{"formula": "rutile RuO2", "case": "-0.5% uniaxial strain along [001]", "xc": "PBEsol", "room-temperature resistivity [μΩ·cm]": 42.5, "measured": "unstrained RuO2 (rutile, P42/mnm): resistivity 35.2 μΩ cm (300 K)"}
{"formula": "hexagonal SrPd3B2", "sg": "P6/mmm", "xc": "r2SCAN", "formation energy per atom [eV atom⁻¹]": -0.33}
{"formula": "tetragonal NbVO5", "sg": "P4/n", "xc": "r2SCAN", "magnetic moment per atom [μB/atom]": 0.00}
{"formula": "orthorhombic Cs2NiAs2", "sg": "Cmcm", "xc": "r2SCAN+rVV10", "density [g/cm3]": 4.92, "formation energy ΔEcp relative to the most competing phases [meV/atom]": 206, "cohesive energy Ec [eV atom⁻¹]": 2.87, "density of states at the Fermi energy [per eV per atom]": 0.59}
{"formula": "orthorhombic Pd2B", "sg": "Pnnm", "xc": "r2SCAN", "width of the photon-energy interval showing hyperbolic behaviour [eV]": 0.00, "chroma √(a*² + b*²)": 4, "lightness L*": 70, "colour coordinate a*": -2, "yellowness (b*)": -3, "minimum plasma energy over polarizations [eV]": 4.15}
{"formula": "tetragonal PtS", "case": "-4.5% biaxial strain in the (001) plane", "xc": "r2SCAN", "calculated Eg [eV]": 0.48, "measured": "unstrained PtS (tetragonal, B17, P42/mmc): optical gap 0.8 eV (polycrystal)"}
{"formula": "hexagonal KSr2AsI2", "sg": "P-6m2", "case": "on the lattice of RbSr2AsI2", "xc": "PBEsol", "remark": "doubtful", "static k value": 10.7}
{"formula": "monoclinic KPt2ScO6", "sg": "C2/m", "xc": "r2SCAN", "density [g/cm3]": 5.93, "cohesive energy Ec [eV atom⁻¹]": 4.98}